Computed values

With DFT (LDA), we obtain for ordered Ga$_{0.2}$Al$_{0.8}$As [Imm2] (+0.5% uniaxial strain parallel to [001]) a low-frequency dielectric constant of 12. Calculations on B2 Li2 Zn1 [R-3m] with isotropic Eliashberg theory in PBEsol yield an isotropic Eliashberg T$_c$ of 9.5 K.